First-principles data

1. IrLa₅Se₄ (space group I4/m): Meep, on r2SCAN wire-grid polarizer extinction ratio at 365 nm 15.0 dB, wire-grid polarizer transmittance at 365 nm 73 %